Calculated properties

PdPt3Ni6 [Pm] by r2SCAN => unit cell volume (Z = 1) 127.1 Å³
orthorhombic Al2S2Te [Cmc21] by HSEsol => unit cell volume 500.0 Å³, number of atoms in the cell 20
trigonal iron cobalt germanide (Fe2Co3Ge) [P-3m1] by r2SCAN => unit cell volume 69.62 Å³, number of formula units Z 1
rhombohedral BiSSbTe2 [R3m] by LDA => unit cell volume (hexagonal axes) 435.2 Å³, number of atoms in the cell 15
Ti2VSi2 [P4/mbm] by MACE-MPA-0 (machine-learned potential) => unit cell volume (10 atoms) 146.2 Å³, volume per atom 14.62 Å³
B2 RhY [Pm-3m] by optB88-vdW => unit cell volume (Z = 1) 40.15 Å³, volume per atom 20.07 Å³
rhombohedral cobalt nickel silicide (CoNiSi4) [R-3m] by PBEsol => unit cell volume (hexagonal axes) 227.6 Å³, number of atoms in the cell 18
tetragonal Mn5Al intermetallic [P4/mmm] by PET-OMat-S (machine-learned potential) => unit cell volume 70.15 Å³, number of atoms in the cell 6, volume per atom 11.69 Å³
Cs3BAs2 [C2/c] by PET-OMat-S (machine-learned potential) => unit cell volume (Z = 4) 987.6 Å³, volume per atom 41.15 Å³
cubic potassium fluoride (KF) [Fm-3m] by WC => unit cell volume (8 atoms) 150.1 Å³
Ca8N5 [F-43m] by r2SCAN => unit cell volume (52 atoms) 1060 Å³, volume per atom 20.38 Å³
β1-Cu3Al [Fm-3m] by LDA => unit cell volume 185.1 Å³, number of formula units Z 4, volume per atom 11.57 Å³
tetragonal ZrTiRu intermetallic [I4mm] by PBEsol => unit cell volume 99.65 Å³, number of formula units Z 2
monoclinic cobalt oxide (Co2O3) [C2/m] by r2SCAN+rVV10 => unit cell volume (20 atoms) 190.2 Å³
wurtzite GeSi by AM05 => unit cell volume 85.92 Å³, number of formula units Z 2
NbRu2 [Fd-3m] by SG4 => unit cell volume (Z = 8) 363.5 Å³